Task: estimate the r2SCAN result for PtTe (space group R-3m).
Answer: logarithmic mean energy of the phonons that couple in r2SCAN 9.3 meV, London penetration depth without defects in r2SCAN 40 nm, coherence length without defects in r2SCAN 3631 nm and product of λ and the phonons' mean square energy in r2SCAN 64 meV²